First-principles data

Crystal & Symmetry & Method & Result \\
\hline
Pt2Fe2O7 & C2/c, monoclinic & r²SCAN+U & unit-cell volume 460.2 Å³; number of atoms in the cell 44; volume per atom 10.46 Å³ \\
tetragonal InTe & I4/mcm & r²SCAN+rVV10 & unit cell volume 512.8 Å³; number of atoms in the cell 16; volume per atom 32.05 Å³ \\
TiS3 & P21/m, monoclinic & LAK & volume of the unit cell 158.3 Å³; number of formula units Z 2 \\
InSiS3 & C2/m, monoclinic & PET-OMat-S+D3(BJ) (machine-learned potential) & unit cell volume (Z = 4) 430.4 Å³ \\
Ti2Al2Mn5K3O18 & P1, triclinic & r²SCAN+rVV10 & volume of the conventional unit cell (30 atoms) 407.7 Å³; volume per atom 13.59 Å³ \\
In3GaP3Sb & Cm, monoclinic & HSE06 & conventional cell volume 422.8 Å³; number of formula units Z 2 \\
ZrHfO4 & Pban, orthorhombic & PET-OMat-S (machine-learned potential) & unit cell volume 136.8 Å³; number of atoms in the cell 12 \\
CuLiAgS2 & I-4m2, tetragonal & PET-OMat-S (machine-learned potential) & volume of the conventional unit cell 165.6 Å³; number of atoms in the cell 10; volume per atom 16.56 Å³ \\
Mn2TiO4 & P4322 & r²SCAN+U & unit cell volume (28 atoms) 326.8 Å³ \\
ZrGeO4 & Cmmm, orthorhombic & r2SCAN & unit cell volume (Z = 2) 133.4 Å³ \\
Al2GaInP4 & Cm, monoclinic & GFN1-xTB (tight binding) & cell volume V 363.0 Å³; number of formula units Z 2; volume per atom 22.69 Å³ \\
NbTi2N3 & I4/mmm, tetragonal & LDA & unit cell volume (12 atoms) 116.1 Å³ \\
GeSe2 & P-3m1 & PBE+D3(BJ) & unit cell volume 66.77 Å³; number of formula units Z 1; volume per atom 22.26 Å³ \\
Sn4Au4EuSr & P4mm, tetragonal & PBEsol & unit cell volume 241.8 Å³; number of atoms in the cell 10; volume per atom 24.18 Å³ \\
TiNb3B8 & P6/mmm & r2SCAN & volume of the conventional unit cell 108.6 Å³; number of atoms in the cell 12; volume per atom 9.050 Å³ \\
Gd6H2C3O & C2/m, monoclinic & r2SCAN & cell volume 394.6 Å³; number of formula units Z 2 \\